formula	space group	theory	result
Nb₂GeO₆	C2/c	r2SCAN	volume of the conventional unit cell 455.5 Å³; number of formula units Z 4
BiPtS₃	C2/m	r²SCAN+rVV10	unit cell volume (20 atoms) 449.4 Å³; volume per atom 22.47 Å³
Hf₂ZrCo	Cmc2₁	PBEsol	unit cell volume (Z = 4) 298.0 Å³
beta-Ga2O3	C2/m	vdW-DF2	conventional cell volume (Z = 4) 230.8 Å³; volume per atom 11.54 Å³
Ga₃P₂As	Cm	GFN1-xTB (tight binding)	unit cell volume 550.6 Å³; number of formula units Z 4; volume per atom 22.94 Å³
RbHI₂	I4/mcm	r2SCAN	cell volume 611.3 Å³; number of formula units Z 4
NbMoNi₆	P6̄m2	PBE	conventional cell volume (8 atoms) 97.11 Å³
Ca₆Br₅Cl₇	Amm2	r²SCAN+rVV10	unit cell volume (Z = 2) 1079 Å³; volume per atom 29.98 Å³
Mg₅SSeTe₃	R3m	r2SCAN	volume of the unit cell (hexagonal axes) 892.1 Å³; number of formula units Z 3
ZnNiRuO4	P4122	r²SCAN+U	cell volume V 298.8 Å³; number of formula units Z 4; volume per atom 10.67 Å³
PtZnGe	F-43m	r2SCAN	unit cell volume 207.1 Å³; number of formula units Z 4
RbFe6Co14Ga10	P-4m2	r2SCAN	volume of the unit cell 421.3 Å³; number of atoms in the cell 31
SrLaPSe	R3m	LAK	unit-cell volume (hexagonal axes, 12 atoms) 364.6 Å³
ReAl₂Sn	P2₁/c	r2SCAN	volume of the unit cell (Z = 4) 317.9 Å³
Ag2CuAl	I-4m2	PBEsol	unit-cell volume 118.5 Å³; number of formula units Z 2
Al₄Sb₃As	P4̄3m	r2SCAN	volume of the conventional unit cell 222.1 Å³; number of formula units Z 1
Y₄RuCo	I422	HSE06	unit cell volume 287.1 Å³; number of atoms in the cell 12; volume per atom 23.92 Å³
ZnAl₈	I4/mmm	r2SCAN	volume of the unit cell (18 atoms) 284.0 Å³
Mn₂OsC₆As₆	P3̄1m	HSE06	volume of the unit cell 341.1 Å³; number of atoms in the cell 15
Na₃Ni₂O₅	P2₁/m	r²SCAN+U	conventional cell volume 411.2 Å³; number of formula units Z 4
B2 CaCd	Pm3̄m	r²SCAN+rVV10	unit cell volume (Z = 1) 54.52 Å³
Fe₁₂Mn₃Ni	Pm3̄m	PBEsol	cell volume V (Z = 1) 172.6 Å³
Er₃PdCu	R3	r2SCAN	unit cell volume (hexagonal axes, Z = 9) 1038 Å³
Bi₄Te₅	R3m	HSE06+D3	unit-cell volume (hexagonal axes, Z = 9) 2648 Å³
PbGeO₂	P4/nmm	LDA	cell volume (Z = 2) 127.2 Å³
CdGa₂SiAs₄	I4̄2m	PBEsol	cell volume V (Z = 2) 372.0 Å³
PdBr4	I41md	HSE03	conventional cell volume 569.5 Å³; number of formula units Z 4
CaLaAg2As2	P-3m1	optB88-vdW	unit cell volume 139.4 Å³; number of atoms in the cell 6; volume per atom 23.23 Å³
ZnPtO2	R-3m	r2SCAN	cell volume (hexagonal axes) 136.1 Å³; number of atoms in the cell 12
Li₄SrAs₂	R3̄m	PET-OMat-S (machine-learned potential)	conventional cell volume (hexagonal axes) 407.1 Å³; number of atoms in the cell 21
Ru₄Co₅	I4/mmm	GAM	cell volume 225.6 Å³; number of atoms in the cell 18
Cu2SnAs2	I-42d	r2SCAN	cell volume 410.9 Å³; number of atoms in the cell 20